First-principles data

## Ag2CoFe (#123)
r2SCAN results
E_f: 0.18 eV/atom

## Cu6NaO8 (#225)
r2SCAN results
E_f: -0.75 eV/atom

## Nb4AsP3 (C2)
PET-OMat-S (machine-learned potential) results
E_f: -0.90 eV/atom

## Pt8V2Ta (#12)
r2SCAN results
E_f: -0.60 eV/atom

## SnCSi6 (Pmm2)
LDA results
E_f: 0.25 eV/atom

## SrZnO2 (strontium zincate) (#166)
r2SCAN+D4 results
remark: doubtful: it includes the strain energy of another functional's geometry
E_f: -2.22 eV/atom

## cubic calcium metagermanate perovskite (#221)
r2SCAN results
E_f: -2.42 eV/atom
measured: CaGeO3 (triclinic, P-1): formation enthalpy -1285.3 kJ/mol (298 K)

## GaNH3F3 (#39)
r2SCAN+rVV10 results
E_f: -1.75 eV/atom

## Rh2LaSrN2 (#115)
r2SCAN results
E_f: -0.86 eV/atom

## Ag2TeSe2S (#9)
r2SCAN+rVV10 results
E_f: -0.08 eV/atom

## AuUGe (#194)
r2SCAN results
E_f: -0.49 eV/atom

## C17H13AgClN3S (P-1)
r2SCAN+rVV10 results
E_f: 0.01 eV/atom

## K3Ce2ThSe6 (C2/m)
r2SCAN+rVV10 results
E_f: -1.95 eV/atom

## RhHf6Se2 (#189)
r2SCAN results
E_f: -0.72 eV/atom

## orthorhombic holmium orthochromite
r2SCAN+U results
E_f: -3.27 eV/atom

## Mg2Au2Sb (P4/mbm)
r2SCAN results
E_f: -0.42 eV/atom

## Al2Fe3Nb3 (#194)
r2SCAN results
E_f: -0.21 eV/atom

## Al2Ga2TeSe2S (Pm)
LDA results
E_f: -0.64 eV/atom

## W3Ti (#225)
r2SCAN results
E_f: -0.04 eV/atom

## Ni4Pt2Mn (#12)
r2SCAN results
E_f: -0.17 eV/atom

## Pb3As4O9 (#146)
HSE06 results
E_f: -1.11 eV/atom

## CdCs2Br2Cl2 (#139)
r2SCAN+rVV10 results
E_f: -1.85 eV/atom

## HfTi2Ga4 (Immm)
HSE06 results
E_f: -0.45 eV/atom

## RhAgSr2O6 (#14)
r2SCAN results
E_f: -1.57 eV/atom